First-principles data

When Nowotny–Juza LiZnAs is calculated with DFT (PBEsol), the bulk modulus K is 60 GPa.
We ran SevenNet-0 (machine-learned potential) on Zn2SSe in P3m1, #156 (+1.6% (0001) biaxial strain, out-of-plane dimension fixed) (remark: without LO-TO splitting) and found that its maximum zone-center phonon frequency (no LO-TO splitting) is 253 cm⁻¹.
When CsBr2Cl in Pmc2_1, #26 is calculated with r2SCAN+rVV10 with independent particles and HSE06's gap, where absorption reaches 1 per μm (remark: by direct transitions alone, 0.15 eV above the indirect gap), the threshold energy hν for an absorption coefficient of 1 per micron is 3.45 eV.
When Ti2Ge2SbS in P4/nmm, #129 is calculated with r2SCAN meta-GGA, the calculated density is 6.32 g cm⁻³, the decomposition energy (negative if stable) is 82 meV/atom, the cohesive energy Ec is 4.46 eV/atom and the DOS at the Fermi level is 0.28 per eV per atom.
We ran r2SCAN meta-GGA on Ti2Rh4Sn3 in R-3m, #166 and found that its site magnetic moment (max.) is 0.49 Bohr magnetons, its saturation magnetic polarisation Js is 0.14 T, its modulus of the electron spin polarization P(EF) is 53 % and its FM stabilisation energy against the most favourable competing order is 3 meV per magnetic atom.
We ran r2SCAN+rVV10 on RbSn2Br5 in I4/mcm, #140 and found that its magnetic moment is 0.0 μB/atom.
When Zr3TiFe8 in R3m, #160 is calculated with r2SCAN meta-GGA, the calculated density is 7.32 g cm⁻³, the decomposition energy (negative if stable) is 2 meV/atom, the cohesive energy Ec is 5.13 eV/atom and the DOS at the Fermi level is 0.61 per eV per atom.
When Ge3TeI2Br2 in C2 is calculated with r2SCAN meta-GGA, the formation energy from the elements is -0.3 eV/atom.